1. AlMoTaTi$_3$ (I4/mmm): optB86b-vdW cell volume V 392.5 Å³, number of atoms in the cell 24
2. Ti$_2$ZrTe$_4$ (C2/m): DFT (r2SCAN) cell volume (14 atoms) 360.1 Å³
3. Ag (Fm-3m): LAK cell volume V 77.32 Å³, number of atoms in the cell 4
4. CuAlCl$_4$ (cuprous aluminum chloride) (P$\bar{4}$2c): DFT (PBE) unit cell volume 310.7 Å³, number of atoms in the cell 12
5. TiV2Ni3 (P-3): DFT (PBE) cell volume V 225.2 Å³, number of formula units Z 3
6. AlBe$_2$CuTe$_4$ (I$\bar{4}$): DFT (r2SCAN) cell volume (16 atoms) 398.6 Å³
7. CdSnCl6 (R-3): B1WC unit cell volume (hexagonal axes) 584.6 Å³, number of atoms in the cell 24, volume per atom 24.36 Å³
8. α-FeSO4 (Cmcm): r2SCAN+U volume of the unit cell 285.8 Å³, number of formula units Z 4
9. Cr$_2$PtO$_6$ (P4$_2$/mnm): DFT (r2SCAN) unit cell volume 178.4 Å³, number of atoms in the cell 18, volume per atom 9.910 Å³
10. anti-CdCl2-type diyttrium carbide: DFT (r2SCAN) unit cell volume (hexagonal axes, Z = 3) 208.4 Å³, volume per atom 23.15 Å³
11. AlGaCuRu (F$\bar{4}$3m): optB88-vdW unit cell volume 217.6 Å³, number of atoms in the cell 16, volume per atom 13.60 Å³
12. NiPtCo$_2$Si$_4$ (Pm): DFT (PBE) unit cell volume (Z = 1) 102.2 Å³
13. YScN2 (P4/mmm): DFT (PBE) unit cell volume 52.89 Å³, number of atoms in the cell 4
14. Al$_7$O$_{10}$ (C2/m): DFT (r2SCAN) volume of the unit cell 701.8 Å³, number of formula units Z 4
15. InSbTe2Se (P21/m): rVV10 unit cell volume 350.3 Å³, number of atoms in the cell 10, volume per atom 35.03 Å³
16. ordered AlAs$_{0.5}$Sb$_{0.5}$ (P$\bar{4}$m2): PET-OMat-S (machine-learned potential) volume of the unit cell 107.1 Å³, number of atoms in the cell 4
17. TiLuO$_3$ (Cc): r2SCAN+U unit cell volume 733.2 Å³, number of formula units Z 12
18. Ga$_3$AlAs$_4$ (Pm$\bar{3}$m): DFT (PBE) unit-cell volume 155.0 Å³, number of formula units Z 1
19. In$_2$Rh$_2$Y (P2$_1$/m): DFT (r2SCAN) volume of the conventional unit cell (10 atoms) 205.1 Å³
20. Sc$_4$Zr$_3$O$_{12}$ (scandium zirconate) (R3): DFT (r2SCAN) unit-cell volume (hexagonal axes, 57 atoms) 664.1 Å³
21. NbC (Immm): DFT (PBE) unit-cell volume 45.75 Å³, number of atoms in the cell 4, volume per atom 11.44 Å³
22. C$_9$H$_3$Cl$_2$NO$_2$S (C2/c): r2SCAN+D3(BJ) unit cell volume (Z = 8) 1861 Å³
23. InCu$_3$BaS$_4$ (Ama2): DFT (r2SCAN) unit cell volume (Z = 4) 759.1 Å³
24. InCu (Pm-3m): PET-OMat-S (machine-learned potential) unit cell volume 35.26 Å³, number of atoms in the cell 2, volume per atom 17.63 Å³
25. YB$_2$C$_2$ (I4/mcm): DFT (r2SCAN) unit cell volume 204.6 Å³, number of formula units Z 4, volume per atom 10.23 Å³
26. Li$_2$AuPSe$_4$ (I$\bar{4}$2m): HSEsol cell volume V 355.4 Å³, number of formula units Z 2
27. Mg$_2$CaBa (P4/mmm): hybrid DFT (HSE06) volume of the unit cell 146.1 Å³, number of formula units Z 1, volume per atom 36.53 Å³
28. AlPS$_2$Se$_2$ (P$\bar{4}$): PBE+D3(BJ) volume of the unit cell (Z = 2) 297.2 Å³
29. Sr3SeTe2 (P-3m1): MS0 cell volume 214.8 Å³, number of formula units Z 1, volume per atom 35.79 Å³
30. Si$_4$C$_3$Ge (I$\bar{4}$2m): TM volume of the conventional unit cell 198.1 Å³, number of formula units Z 2
31. SnHf$_2$Sr$_3$O$_9$ (P4/mmm): PET-OMat-S+D3(BJ) (machine-learned potential) volume of the unit cell 207.8 Å³, number of formula units Z 1
32. TiHfCaSrO$_6$ (F$\bar{4}$3m): PET-OMat-S (machine-learned potential) cell volume V 518.5 Å³, number of formula units Z 4